With r2SCAN+rVV10, we obtain for P-3m1 SiTe2(10-10) on Im-3m Mo(111) a work of separation of 3.27 J/m², a shortest distance across of 2.50 Å and a contact potential of 0.723 eV. Calculations on orthorhombic PbCl2 (100) on a cubic BaSnO3 (100) substrate with r2SCAN+rVV10 yield a work of separation of 0.591 J/m², a shortest distance across of 2.38 Å and an interface dipole of 1.61 eV. Calculations on P63/mmc Ti(10-10) on P3121 Te(10-10) with r2SCAN+rVV10 (remark: this method failed a lab check: work of separation) yield a work of separation of 3.17 J/m². Calculations on hexagonal Ru (0001) on an orthorhombic BaCu2S2 (001) substrate with r2SCAN+rVV10 (remark: this method failed a lab check: work of separation) yield a work of separation of 2.71 J/m².